r2SCAN gives BiZnO3 in R3 a conventional cell volume (hexagonal axes) of 384.3 Å³ and a number of atoms in the cell of 30.
PBE predicts that Li8NiSb3 in P63/mcm, hexagonal has a volume of the unit cell (Z = 2) of 421.0 Å³.
r2SCAN+rVV10 predicts that Ca7AgCu6O12Cl4 in P1, triclinic has a cell volume V of 408.6 Å³, a number of formula units Z of 1 and a volume per atom of 13.62 Å³.
r2SCAN gives Fe2Ga5 in P4/mbm, tetragonal a cell volume V (14 atoms) of 203.3 Å³ and a volume per atom of 14.52 Å³.
rev-vdW-DF2 gives BSe in P63/mmc, hexagonal a volume of the conventional unit cell (Z = 2) of 53.69 Å³.
SCAN+rVV10 predicts that CsYTe2 in P-3m1 has a cell volume (4 atoms) of 158.0 Å³ and a volume per atom of 39.49 Å³.
r2SCAN predicts that Sr3GaN3 in P63/m, hexagonal has a unit cell volume of 268.4 Å³ and a number of atoms in the cell of 14.
r2SCAN+U gives Mg3NiO4 in Cmcm, orthorhombic a unit cell volume (Z = 4) of 350.7 Å³.
MACE-MPA-0+D3(BJ) (machine-learned potential) gives Sc2SbAsO6 in Pm a volume of the unit cell of 148.6 Å³ and a number of formula units Z of 1.
optPBE-vdW gives CmNi2 in Fd-3m, cubic (remark: not the ground state) a conventional cell volume of 375.7 Å³ and a number of atoms in the cell of 24.
r2SCAN+D4 predicts that joséite-B (Bi4Te2S) has a cell volume V (hexagonal axes) of 694.0 Å³ and a number of formula units Z of 3.
r2SCAN gives La3ThPO5 in P3m1, trigonal a volume of the conventional unit cell of 180.1 Å³ and a number of atoms in the cell of 10.
r2SCANh gives Pb15Tm8SnSb8O48 in P1 a unit cell volume of 1124 Å³, a number of formula units Z of 1 and a volume per atom of 14.05 Å³.
HSE06 predicts that RbTlI2O6 in Pm, monoclinic has a unit cell volume (Z = 1) of 193.0 Å³ and a volume per atom of 19.30 Å³.
r2SCAN+rVV10 gives Ca3Cu2O4Cl2 in I4/mmm, tetragonal a volume of the conventional unit cell (Z = 2) of 310.6 Å³.
r2SCAN gives Fe5Ga3Ge2 in Cmcm, orthorhombic a unit cell volume (40 atoms) of 550.8 Å³.
HSE06 predicts that RbNaZn2P2 in P-3m1 has a volume of the unit cell of 139.8 Å³ and a number of atoms in the cell of 6.
PBE gives Ba2Y2Sc4O11 in Amm2, orthorhombic a volume of the conventional unit cell of 535.8 Å³ and a number of atoms in the cell of 38.
r2SCAN+D3(BJ)-ATM predicts that K2NaTa3O9 in P-3m1, trigonal has a unit-cell volume (15 atoms) of 187.5 Å³.
MS-PBEl gives SrAs2SeS3 in P1 a unit-cell volume of 207.6 Å³ and a number of formula units Z of 1.
TPSS gives ZrAg5 in P4/mmm, tetragonal a unit cell volume (Z = 1) of 107.1 Å³.
r2SCAN gives MgHg2SeTe2 in P3m1, trigonal a unit cell volume of 196.6 Å³ and a number of atoms in the cell of 6.
r2SCAN+rVV10 predicts that LaCuBi2 in I4/mmm has a unit cell volume (Z = 4) of 422.1 Å³.
r2SCAN predicts that Ge2ZrTiO8 in P2, monoclinic has a cell volume V of 139.7 Å³ and a number of formula units Z of 1.